Simulation summary

AgGaTeSe (I2$_{1}$2$_{1}$2$_{1}$, No. 24) | r2SCAN+rVV10 | net moment 0.00 μB per formula unit
Mn3NiN (P4/mmm) | r²SCAN | magnetic moment 5.06 μB/formula unit
Sb$_{2}$O$_{3}$ (antimony sesquioxide) (Fd$\bar{3}$m, No. 227) | r²SCAN | magnetic moment 0.00 μB per formula unit
CdI2-type manganous iodide | HSE06 | net magnetic moment per formula unit 0.00 μB
YMn₆Ge₆ (P6/mmm, No. 191) | r²SCAN | net magnetic moment 0.00 μB per formula unit
PtTl (P6/mmm) | r²SCAN | net magnetic moment per formula unit 0.00 μB
CoSn3 (P42/mnm) | PBE (remark: another spin order may be lower) | net moment per formula unit 0.75 μB
Ti5VFe4 (P4/mmm) | r²SCAN | total spin moment per formula unit 0.00 μB